Simulation summary

[DFT (r2SCAN)] Ag3CrF7 (space group Cm): energy above hull = 25 meV/atom, cohesive energy = 3.58 eV/atom, states at Fermi level = 0.53 per eV per atom, unenhanced Sommerfeld coefficient = 13.8 mJ/(mol K²), density = 5.70 g/cm³